Ba2Mg8Mn3Rh6Pd6 [R-3m] by r2SCAN+rVV10 → cell volume (hexagonal axes, Z = 3) 1354 Å³, volume per atom 18.05 Å³